According to r2SCAN+rVV10 with HSE06 band edges, orthorhombic SrCaSn (001)/orthorhombic InOF (100) has an E_v(SrCaSn) - E_v(InOF) of 3.71 eV and an E_c(SrCaSn) - E_c(InOF) of 1.18 eV.

At the HSE06+D3 level, GeO2 (Ibam, orthorhombic) (6 GPa) (remark: doubtful: two programs disagree under rVV10) shows an a-axis lattice constant of 5.112 Å and a b of 5.527 Å.

According to PBEsol, selenium on the sulfur site (SeS) (3-fold site) in Hf5S8 (R-3m, rhombohedral) (1 out of 16) has an average DOS within approximately ±0.4 eV of the Fermi level of 0.317 states/eV per atom.

At the HSE06 level, Fr2KMo3F12 (R-3m) shows a computed minimum direct band gap of 3.29 eV.